First-principles data

tetragonal NbWO4 (space group #109) | HSE06 (remark: doubtful: it includes the strain energy of another functional's geometry) | formation energy per atom: -2.2 eV per atom